First-principles data

## BaSr2S3 [P-3m1, no. 164]
r2SCAN+rVV10 shifted to the HSE06 gap results
n∞: 2.09
high-frequency relative permittivity: 4.36
refractive index at 589 nm: 2.17
optical anisotropy Δn in the long-wavelength limit: 0.004
optical birefringence at 589 nm: 0.005
Abbe number: 17

## Rb4Sr3UO8 [R-3m, no. 166]
r2SCAN shifted to the HSE06 gap results
n∞: 1.81
high-frequency relative permittivity: 3.27
refractive index at 589 nm: 1.85
optical anisotropy Δn in the long-wavelength limit: 0.040
optical birefringence at 589 nm: 0.053
direct absorption onset at α = 1 μm⁻¹: 2.77 eV